Within r2SCAN+U, VOF (Fdd2) is found to have a bulk modulus B_0 of 183 GPa.
monoclinic Sr2Ru3O8 (110) (C2/m, No. 12) (10.8 Å film) was studied in AM05 (remark: doubtful: it includes the strain energy of another functional's geometry), where its surface energy per unit area equals 0.83 J/m².